Simulation summary

Formula & Space group & Functional & Result \\
\hline
SiC (silicon carbide) & R-3m & DFT-PBEsol & unit cell volume (hexagonal axes, Z = 6) 131.6 Å³ \\
Os3CoTi8 & P4/mmm & DFT-r2SCAN & unit-cell volume (12 atoms) 181.6 Å³; volume per atom 15.13 Å³ \\
HfSiO4 (hafnium silicate) & I4_1/amd & SevenNet-0 (machine-learned potential) & unit cell volume (Z = 4) 263.6 Å³ \\
Ga6PdBa & P4/mmm & DFT-PBEsol & conventional cell volume (8 atoms) 159.0 Å³; volume per atom 19.88 Å³ \\
AuSbS2 & R-3m & DFT-PBEsol & unit cell volume (hexagonal axes, 12 atoms) 238.0 Å³ \\
CuCdMg2S4 & R3m & DFT-HSE06 & unit-cell volume (hexagonal axes) 420.9 Å³; number of atoms in the cell 24 \\
Zn4SSePo2 & I-42m & DFT-PBEsol & unit cell volume 408.3 Å³; number of formula units Z 2; volume per atom 25.52 Å³ \\
BiAg5Mg4 & P4/mmm & DFT-r2SCAN & unit cell volume (Z = 1) 193.7 Å³ \\
half-Heusler SnCoTa & F-43m & r²SCAN+rVV10 & cell volume (12 atoms) 205.6 Å³ \\
MnCoN & P4/mmm & DFT-r2SCAN & volume of the conventional unit cell 30.99 Å³; number of atoms in the cell 3; volume per atom 10.33 Å³ \\
Nb2Hf3N5 & R-3m & SevenNet-0 (machine-learned potential) & cell volume (hexagonal axes, 30 atoms) 344.0 Å³; volume per atom 11.47 Å³ \\
AlZr2C MAX phase & P6_3/mmc & TM & volume of the conventional unit cell 137.0 Å³; number of atoms in the cell 8 \\